Computed values

1. GaSb(110)/SiC(110) (F-43m) heterointerface: r2SCAN+rVV10 with HSE06 band edges valence band offset of GaSb with respect to SiC 1.81 eV, conduction band offset of GaSb with respect to SiC 0.206 eV
2. CdTe(100)/rhombohedral CuAlO2(11-20) heterointerface, lattice match 2: r2SCAN+rVV10 with HSE06 band edges valence band offset of CdTe with respect to CuAlO2 0.342 eV, conduction band offset of CdTe with respect to CuAlO2 -1.86 eV
3. F-43m InAs(100) on F-43m CdSe(100), fit 3: HSE06 valence band offset of InAs with respect to CdSe 0.58 eV
4. AgTaF6(001)/Sr4As2O(001) heterointerface: r2SCAN+rVV10 with HSE06 band edges valence band offset of AgTaF6 with respect to Sr4As2O -4.30 eV, conduction band offset of AgTaF6 with respect to Sr4As2O -0.85 eV
5. Pnma SrTa2O6(100) on F-43m ZnS(110): r2SCAN+rVV10 with HSE06 band edges valence band offset of SrTa2O6 with respect to ZnS -3.00 eV, conduction band offset of SrTa2O6 with respect to ZnS -1.60 eV
6. I41/amd Mg2NF(101) on R-3m RbLuSe2(0001): r2SCAN+rVV10 with HSE06 band edges valence band offset of Mg2NF with respect to RbLuSe2 -2.38 eV, conduction band offset of Mg2NF with respect to RbLuSe2 -1.37 eV
7. BeSiN2(010)/Cu2ZnGeSe4(101) heterointerface: r2SCAN+rVV10 with HSE06 band edges valence band offset of BeSiN2 with respect to Cu2ZnGeSe4 -2.48 eV, conduction band offset of BeSiN2 with respect to Cu2ZnGeSe4 3.22 eV
8. P-3m1 La2O2Se(01-11) on I-42d CuInS2(101): r2SCAN+rVV10 with HSE06 band edges valence band offset of La2O2Se with respect to CuInS2 -0.219 eV, conduction band offset of La2O2Se with respect to CuInS2 1.85 eV